Ti2FeNi9 in P4/mmm | HSE06 | cell volume V: 135.7 Å³ | number of atoms in the cell: 12